Crystal, Space group, Functional, Result
orthorhombic YZrGa4, "Immm, orthorhombic", DFT-r2SCAN, Ga–Ga nearest-neighbor distance 2.38 Å; distance between the nearest zirconium and gallium atoms 3.06 Å; distance between the nearest yttrium and gallium atoms 3.07 Å
orthorhombic C3H4BrN3O3Pb, "Pna21, orthorhombic", r2SCAN+rVV10, distance between the nearest lead and nitrogen atoms 2.59 Å
hexagonal ScAu2Al, "P63/mmc, hexagonal", DFT-r2SCAN, distance between the nearest gold and aluminum atoms 2.66 Å; distance between the nearest scandium and gold atoms 2.91 Å
trigonal Ag2Sc2ZrS6, "P-31m, trigonal", DFT-r2SCAN, distance between the nearest zirconium and sulfur atoms 2.57 Å; distance between the nearest scandium and sulfur atoms 2.59 Å; distance between the nearest silver and sulfur atoms 2.76 Å
rhombohedral Ca2SCl2, "R-3m, rhombohedral", r2SCAN+rVV10, distance between the nearest calcium and chlorine atoms 2.73 Å; distance between the nearest calcium and sulfur atoms 2.85 Å
monoclinic KV6O11, "P21, monoclinic", r2SCAN+U, distance between the nearest vanadium and oxygen atoms 1.73 Å; distance between the nearest potassium and oxygen atoms 2.77 Å
monoclinic Fe3NiAs8, "P2/m, monoclinic", DFT-r2SCAN, distance between the nearest iron and arsenic atoms 2.32 Å; distance between the nearest nickel and arsenic atoms 2.39 Å
monoclinic K3ZnB5O10, "P21/c, monoclinic", DFT-r2SCAN, distance between the nearest boron and oxygen atoms 1.33 Å; distance between the nearest zinc and oxygen atoms 1.96 Å; distance between the nearest potassium and oxygen atoms 2.56 Å
triclinic Mn(AsF6)2, "P-1, triclinic", r2SCAN+U+rVV10, distance between the nearest arsenic and fluorine atoms 1.69 Å; distance between the nearest manganese and fluorine atoms 2.12 Å
Mn4ZnGaN2, P-6m2, DFT-r2SCAN, distance between the nearest manganese and nitrogen atoms 2.02 Å; distance between the nearest manganese and gallium atoms 2.69 Å; distance between the nearest manganese and zinc atoms 2.71 Å
Cd2SeS, P-4m2, r2SCAN+rVV10, distance between the nearest cadmium and sulfur atoms 2.55 Å; distance between the nearest cadmium and selenium atoms 2.63 Å
tetragonal Y2ZrIn3, "P4/mmm, tetragonal", DFT-r2SCAN, distance between the nearest zirconium and indium atoms 3.15 Å; distance between the nearest yttrium and indium atoms 3.28 Å
orthorhombic Ca2BiO4, "Pbam, orthorhombic", DFT-r2SCAN, distance between the nearest bismuth and oxygen atoms 2.21 Å; distance between the nearest calcium and oxygen atoms 2.35 Å
orthorhombic Nb2NiRh3, "Cmmm, orthorhombic", DFT-r2SCAN, distance between the nearest niobium and rhodium atoms 2.62 Å; distance between the nearest niobium and nickel atoms 2.68 Å
MgAl2Si6O16, P1, DFT-r2SCAN, distance between the nearest silicon and oxygen atoms 1.57 Å; distance between the nearest aluminum and oxygen atoms 1.71 Å; distance between the nearest magnesium and oxygen atoms 1.95 Å
tetragonal NaBiWMoO8, "I-4, tetragonal", DFT-r2SCAN, distance between the nearest molybdenum and oxygen atoms 1.78 Å; distance between the nearest tungsten and oxygen atoms 1.79 Å; distance between the nearest bismuth and oxygen atoms 2.45 Å; distance between the nearest sodium and oxygen atoms 2.48 Å